Computed values

## CsLa4InTe4 (R-3m)
r2SCAN+rVV10 results
unit-cell volume (hexagonal axes): 1124 Å³
number of atoms in the cell: 30
volume per atom: 37.46 Å³

## MoCl6 (Im-3m)
r2SCAN+rVV10 results
unit-cell volume (14 atoms): 474.3 Å³
volume per atom: 33.88 Å³

## Lu2UO6 (Immm)
HSE06 hybrid DFT results
unit cell volume: 215.6 Å³
number of formula units Z: 2

## CoGeMoSe6 (Pca2_1)
r2SCAN+rVV10 results
unit cell volume: 841.0 Å³
number of atoms in the cell: 36

## HfCoAl5 (P4/mmm)
r2SCAN meta-GGA results
unit cell volume: 110.3 Å³
number of atoms in the cell: 7

## ZnCdGeO3 (P4mm)
rev-vdW-DF2 results
unit cell volume (12 atoms): 175.9 Å³
volume per atom: 14.66 Å³

## Nb3C4 (Immm)
rMS-RPBEl results
conventional cell volume (Z = 2): 145.6 Å³

## TlBaLaSc2Se2S4 (Cmmm)
r2SCAN meta-GGA results
unit cell volume (44 atoms): 1210 Å³
volume per atom: 27.49 Å³

## Mg3ScAg4 (Im-3m)
PET-MAD-S 1.6 (machine-learned potential) results
cell volume V (16 atoms): 298.6 Å³
volume per atom: 18.66 Å³

## B20 CoGe (P213)
PET-MAD-S 1.6 (machine-learned potential) results
cell volume V (Z = 4): 95.37 Å³
volume per atom: 11.92 Å³

## RuWO5 (I4mm)
DFT-LDA results
remark: doubtful
conventional cell volume: 231.4 Å³
number of formula units Z: 2

## Na4Ag2SbAs (Amm2)
DFT (PBE) results
unit cell volume: 402.3 Å³
number of formula units Z: 2